monoclinic Mg$_2$ZnI$_6$ [C2/m] was studied in r2SCAN+D4, where its theoretical direct gap E$_g$,dir equals 2.953 eV.

scheelite-type NH$_4$TcO$_4$ was studied in r2SCAN+rVV10, where its V$_{zz}$(O) equals 3.66 ×10²¹ V/m², its η$_Q$(O) equals 0.06, its absolute value of eQV_zz/h at the oxygen nucleus equals 2.26 MHz and its max. NQR freq. (O) equals 0.678 MHz.

orthorhombic copper(II) chromate (CuCrO$_4$) [Cmcm] (-0.8% uniaxial strain along [100]) was studied in r2SCAN meta-GGA, where its magnetization M equals 0.17 μ_B/atom.

Within r2SCAN meta-GGA, Hf12InAl3 [P4/mmm] is found to have an unscreened Drude plasma frequency ħω_p of 3.24 eV, a minimum unscreened ħω_p over polarizations of 3.12 eV, a lowest bulk plasmon energy of 16.80 eV, an opaque-surface solar absorptance α$_{sol}$ of 38 %, a visible light transmittance of a 10 nm film of 18 % and a hyperbolic bandwidth of 0.00 eV.

MnSbSe4 [C2/m] (at 300 K) was studied in r2SCAN+rVV10, where its phonon frequency below which 50% of the heat is carried for a grain size of 100 nm equals 62 cm^-1 and its phonon frequency below which 90% of the heat is carried for a grain size of 100 nm equals 113 cm^-1.

Within HSE06 hybrid DFT, orthorhombic Al$_2$VO$_4$ [Imma] is found to have a theoretical minimum direct band gap of 2.31 eV, a mass per unit volume of 4.15 g/cm^3 and a formation energy ΔE$_{cp}$ relative to the most competing phases of 14 meV per atom.

Within r2SCAN+U+rVV10 shifted to the HSE06 gap, trigonal HgNi$_2$I$_6$ [P$\bar{3}$1m] is found to have a theoretical absorption edge offset above E$_g$ of 0.19 eV, a direct absorption onset at α = 10 μm⁻¹ of 2.86 eV, a direct absorption coefficient at 589 nm of 0.00 per μm and a theoretical maximum power conversion efficiency of a 0.5 μm thick solar cell from direct absorption of 12.7 %.

Within r2SCAN+U+rVV10, monoclinic KTlMn$_2$Br$_6$ [C2/c] is found to have a ⟨μ$_{spin}$(Mn)⟩ including induced moments of 5 Bohr magnetons.

Within r2SCAN meta-GGA, orthorhombic Ca$_2$Ag$_9$Zn$_3$ [C222] is found to have an electronic DOS at the Fermi energy of 0.35 per eV per atom.

trigonal La$_2$H$_2$ClI$_3$ [P3m1] was studied in rVV10, where its bulk modulus K equals 27 GPa.

monoclinic Rb$_2$Li$_2$ThS$_4$ [C2/m] was studied in HSE06 hybrid DFT, where its theoretical band gap equals 3.43 eV.

monoclinic RbNpGeO$_5$ [C2/c] was studied in r2SCAN shifted to the HSE06 gap, where its n (λ = 589 nm, E at 14° to a) equals 1.88, its n (λ = 589 nm, E at 5° to b) equals 1.90 and its refractive index at 12° from [001] at a wavelength of 589 nm equals 1.97.

trigonal V$_2$W$_7$ [P$\bar{3}$m1] was studied in r2SCAN meta-GGA, where its bulk modulus K equals 293 GPa.

rhombohedral Ni$_3$PdSe$_6$ [R3] was studied in HSE06 hybrid DFT, where its max. abs. magnetic moment per Ni atom (within atomic spheres) equals 1.19 Bohr magnetons.

Within r2SCAN meta-GGA, orthorhombic Lu$_5$Re$_2$C$_7$ [Cmmm] is found to have a perceptual lightness L* of 70, a CIELAB a* (+ red, − green) of 3, a CIE b* of -4 and a metric chroma C*$_{ab}$ of 5.

orthorhombic NaMoO$_2$(AsO$_4$) [Pca2$_1$] was studied in r2SCAN meta-GGA, where its electron band mass equals 3.70 m₀.